Computed values

crystal; theory; remark; unrelaxed work of adhesion [J/m²]; interlayer distance [Å]; WF of the contact [eV]; VL shift on addition of the two-dimensional layer [eV]
HfTe₂/single-layer ZrS₃; r²SCAN+rVV10; -; 0.254; 3.511; 4.853; 0.041
W (110)/single-layer α-In₂Se₃ (tetrahedral In down); r²SCAN+rVV10; the sheet didn't stay whole; 5.003; 2.003; 4.988; 0.500
monolayer phosphorene on MoSi2(110); r²SCAN+rVV10; -; 1.673; 2.477; 4.094; 0.476